{"compound": "InAlP2", "space_group": "P-4m2", "method": "revTPSS", "volume of the conventional unit cell [Å³]": 92.04, "number of formula units Z": 1}
{"compound": "LiAlSe₂", "space_group": "Pna2₁", "method": "r2SCANh", "volume of the conventional unit cell [Å³]": 372.0, "number of formula units Z": 4, "volume per atom [Å³]": 23.25}
{"compound": "Hf2Ta2C2AsP", "space_group": "P3m1", "method": "r2SCAN meta-GGA", "volume of the conventional unit cell [Å³]": 116.2, "number of formula units Z": 1}
{"compound": "CsRbNa₂ZrO₄", "space_group": "Ima2", "method": "r2SCAN+rVV10", "volume of the conventional unit cell [Å³]": 693.0, "number of atoms in the cell": 36}
{"compound": "Be₂Si₂P₃Sb", "space_group": "C2", "method": "DFT (PBEsol)", "volume of the conventional unit cell [Å³]": 290.8, "number of formula units Z": 2}
{"compound": "Li₃₁GdPO₈Cl₁₅", "space_group": "P4mm", "method": "r2SCAN meta-GGA", "volume of the conventional unit cell [Å³]": 771.1, "number of formula units Z": 1, "volume per atom [Å³]": 13.77}
{"compound": "Ag3As", "space_group": "P63/mmc", "method": "PET-OMat-S (machine-learned potential)", "volume of the conventional unit cell [Å³]": 144.7, "number of formula units Z": 2, "volume per atom [Å³]": 18.09}
{"compound": "PuW2O7", "space_group": "Cmc21", "method": "r2SCAN meta-GGA", "volume of the conventional unit cell [Å³]": 503.2, "number of atoms in the cell": 40, "volume per atom [Å³]": 12.58}
{"compound": "CoSi", "space_group": "P2₁/c", "method": "r2SCAN meta-GGA", "volume of the conventional unit cell (8 atoms) [Å³]": 84.37}
{"compound": "ZrRhSi", "space_group": "Pnma", "method": "r2SCAN meta-GGA", "volume of the conventional unit cell [Å³]": 192.0, "number of atoms in the cell": 12, "volume per atom [Å³]": 16.00}
{"compound": "C8H10Sb2", "space_group": "P21/c", "method": "CHGNet 0.3.0+D3(BJ) (machine-learned potential)", "remark": "doubtful: it relaxed to a cell whose proportions differ from the given one's by over 8%", "volume of the conventional unit cell (Z = 2) [Å³]": 381.5}
{"compound": "CuWO3", "space_group": "Pm-3m", "method": "PBE+U", "volume of the conventional unit cell [Å³]": 59.05, "number of formula units Z": 1}
{"compound": "Co9H5", "space_group": "I4/mmm", "method": "r2SCAN meta-GGA", "volume of the conventional unit cell (28 atoms) [Å³]": 210.3}
{"compound": "LuYO₃", "space_group": "P3m1", "method": "DFT (PBEsol)", "volume of the conventional unit cell [Å³]": 63.56, "number of formula units Z": 1}
{"compound": "ordered In₀.₇₅Al₀.₂₅P", "space_group": "P-43m", "method": "WC", "volume of the conventional unit cell [Å³]": 191.6, "number of atoms in the cell": 8}
{"compound": "Na₃AsS₄", "space_group": "P-42₁c", "method": "DFT (PBE)", "volume of the conventional unit cell (16 atoms) [Å³]": 363.2, "volume per atom [Å³]": 22.70}